Within r2SCAN, WC-type tantalum nitride is found to have a conventional cell volume of 21.54 Å³, a number of formula units Z of 1 and a volume per atom of 10.77 Å³.
the Mg-Zr-Fe compound MgZrFe₄ (F4̄3m) was studied in PBEsol, where its conventional cell volume (24 atoms) equals 316.6 Å³ and its volume per atom equals 13.19 Å³.
BaSrHf₂O₆ (barium strontium hafnium oxide) (R3m) was studied in MACE-MPA-0 (machine-learned potential) (remark: doubtful), where its conventional cell volume (hexagonal axes) equals 436.1 Å³, its number of formula units Z equals 3 and its volume per atom equals 14.54 Å³.
Within r2SCAN+U, RbPb2NpCl8 (P2/m) is found to have a conventional cell volume (12 atoms) of 406.8 Å³.